| Crystal | Case | Theory | Remark | Result |
|---|---|---|---|---|
| amorphous Al2O3 | P on Al's site, mean over sites | DFT-HSE06 | this method missed its lab check; a learned potential made the glass | vertical defect level above Ev, charge state +1 to +2 0.70 eV; vertical transition level (+1 → +2), depth below the conduction band minimum 4.76 eV; vertical defect level above Ev, charge state +1 to 0 5.09 eV; vertical transition level (+1 → 0), depth below the conduction band minimum 0.37 eV; vertical defect level above Ev, charge state -1 to 0 2.48 eV; vertical transition level (-1 → 0), depth below the conduction band minimum 2.98 eV |
| glassy Zr33.33O66.67 | Fe dopant on a Zr site (Fe(Zr)), mean over sites | DFT-HSE06 | this method missed its lab check; a learned potential made the glass | vertical defect level above Ev, charge state -1 to -2 4.39 eV; vertical transition level (-1 → -2), depth below the conduction band minimum 0.82 eV; vertical defect level above Ev, charge state -2 to -1 2.26 eV; vertical transition level (-2 → -1), depth below the conduction band minimum 2.95 eV |